Calculated properties

Crystal & Symmetry & Case & Functional & Remark & Result \\
\hline
Au$_2$O$_3$SY$_2$ & Pm & - & SevenNet-0 (machine-learned potential) & doubtful: it relaxed to a cell whose proportions differ from the given one's by over 8% & highest zone-centre vibration of the computed cell 550.8 cm⁻¹; energy of mixing from YAuO2 and YAuS2 in the R-3m structure 98.00 meV/atom \\
N$_2$O$_3$Ti$_3$ & Cm & mobile electrons & r²SCAN+SOC & - & Seebeck coefficient at 600 K (doping 1e+18 per cm³) -651 μV/K; Seebeck coefficient at 600 K (doping 1e+19 per cm³) -453 μV/K; Seebeck coefficient at 600 K (doping 1e+20 per cm³) -259 μV/K; Seebeck coefficient at 600 K (doping 1e+21 per cm³) -84 μV/K \\
FeRh$_2$Zn & P4/mmm & - & DFT (r2SCAN) & - & field gradient Vzz (Fe) 2.01 ×10²¹ V/m²; field gradient's asymmetry (Fe) 0.00; field gradient Vzz (Rh) -2.11 ×10²¹ V/m²; field gradient's asymmetry (Rh) 0.00; field gradient Vzz (Zn) -0.24 ×10²¹ V/m²; field gradient's asymmetry (Zn) 0.00 \\
CoNb$_3$ & Pm$\bar{3}$n & - & DFT (r2SCAN) & - & density of states within about 0.2 eV of the Fermi level 0.727 states/eV per atom \\
CuO$_3$Pd$_2$ & Cccm & - & r²SCAN+U & - & volume 11.9 Å³/atom \\
(ZnO)$_{0.61}$(In$_2$O$_3$)$_{0.22}$(WO$_3$)$_{0.171}$ glass & - & - & DFT (r2SCAN) & a learned potential made the glass & static dielectric constant 14.5 \\
molybdenite (molybdenum disulfide) & P6$_3$/mmc & $\mathrm{Cl_{S}}$-$\mathrm{N_{S}}$ & DFT (r2SCAN) & - & transition level above valence band (0/-1) 1.07 eV \\
BiFeO$_6$PbTi & Pc & - & r²SCAN+U & - & net moment 0.00 μB/atom \\